First-principles data

Electrons in the conduction band of In2AlN3 in Cmc21 was studied in r2SCAN with spin–orbit coupling, where its peak relaxation-time-normalized power factor at room temperature equals 1.6 ×10¹⁰ W/(m K² s), its peak relaxation-time-normalized power factor at 600 K equals 4.3 ×10¹⁰ W/(m K² s) and its peak relaxation-time-normalized power factor at 900 K equals 7.7 ×10¹⁰ W/(m K² s).